Calculated properties

| formula | space group | method | result |
|---|---|---|---|
| gadolinium cobalt iridium boride (GdCoIr$_2$B$_2$) | P6$_2$22, #180 | r2SCAN meta-GGA | volume of the conventional unit cell 229.0 Å³; number of atoms in the cell 18 |
| LiInSb | P-3m1 | HSE06 hybrid DFT | volume of the conventional unit cell 165.2 Å³; number of formula units Z 2; volume per atom 27.54 Å³ |
| intermetallic NbAl | P4/mmm, #123 | r2SCAN meta-GGA | volume of the conventional unit cell (2 atoms) 33.45 Å³ |
| lanthanum yttrium tantalum oxide (LaYTa$_2$O$_8$) | C2, #5 | HSE06 hybrid DFT | volume of the unit cell (24 atoms) 311.4 Å³ |